crystal & space group & system & functional & Seebeck coefficient α for a doping density of 1e+18/cm³ at 900 K [μV K⁻¹] & Seebeck coefficient α for a doping density of 1e+19/cm³ at 900 K [μV K⁻¹] & Seebeck coefficient α for a doping density of 1e+20/cm³ at 900 K [μV K⁻¹] & Seebeck coefficient α for a doping density of 1e+21/cm³ at 900 K [μV K⁻¹] \\
\hline
trigonal TiLaSbO$_6$ & P312 & CB electrons & r²SCAN with spin–orbit coupling & -681 & -483 & -288 & -111 \\